Calculated properties

Ta3O8 [Pmma] by HSE06 → cell volume V 589.3 Å³, number of atoms in the cell 44
CaZn2As2 [P-3m1] by GGA-PBEsol → cell volume V (5 atoms) 101.9 Å³, volume per atom 20.38 Å³
Sr2Si5N8 [Pmn2_1] by r²SCAN+rVV10 → cell volume V 361.8 Å³, number of formula units Z 2
Sn3Se3S [P2_1/m] by r²SCAN → cell volume V (14 atoms) 427.0 Å³